First-principles data

Task: estimate the r2SCAN+rVV10 result for Pb4MgSe5 (C2/m).
Answer: unit cell volume (20 atoms) 545.4 Å³

Q: What does HISS give for In6GaP7 (R3)?
A: The unit cell volume (hexagonal axes) is 1024 Å³, the number of formula units Z is 3 and the volume per atom is 24.38 Å³.